otavite (CdCO₃) was studied in HSE06, where its calculated least direct gap equals 5.63 eV and its calculated band gap with spin-orbit coupling equals 4.74 eV.

Ce(AsO4)F (Pnma) was studied in HSE06, where its calculated least direct gap equals 3.26 eV, its calculated band gap with spin-orbit coupling equals 3.17 eV and its calculated least direct gap with spin-orbit coupling equals 3.17 eV.